Computed values

formula & symmetry & method & result & experiment \\
\hline
GaLiO8W2 & P2/c & r²SCAN & formation energy -2.31 eV per atom & - \\
Cu2Ga9Y3 & Immm & r²SCAN & real permittivity ε′ at 633 nm 1.6; optical dielectric constant (imaginary part, 633 nm) 29 & - \\
B4BaCo4 & P4_2/n & r²SCAN & barium 5p occupation number per atom 5.9; centre of gravity of the occupied Ba 5p states with respect to the Fermi energy -12.46 eV; cobalt 3d occupation number per atom 7.8; centre of gravity of the occupied Co 3d states with respect to the Fermi energy -2.26 eV; boron 2p occupation number per atom 2.7; centre of gravity of the occupied B 2p states with respect to the Fermi energy -4.03 eV & - \\
In3Te2 & R-3m & vdW-DF3-opt2 & magnetic moment 0.00 μB per atom & - \\
Eu2InSbO7 & Imma & r²SCAN & oxygen 2p occupation number per atom 4.9; normalized first moment of the occupied O 2p projected density of states about the VBM -2.54 eV & - \\
β-NaO5PV & - & HSE06 & max abs(m) in V atomic spheres 0.72 Bohr magnetons & - \\
rutile-type O2Os & - & the RPA on formation and cohesion (on r2SCAN's orbitals) & cohesive energy in the random-phase approximation 5.47 eV per atom; formation energy in the random phase approximation -0.94 eV per atom & cohesive energy = 5.47 eV per atom (heats of formation), formation enthalpy = -70.4 kcal/mol (298 K) \\
Cu2HfIn3NiZr2 & Amm2 & r²SCAN & Hf-5d N(EF) per eV per Hf atom 0.70; Zr-4d N(EF) per eV per Zr atom 0.86; Ni-3d N(EF) per eV per Ni atom 0.22; Cu-3d N(EF) per eV per Cu atom 0.15; In-5s N(EF) per eV per In atom 0.008; In-5p N(EF) per eV per In atom 0.17 & - \\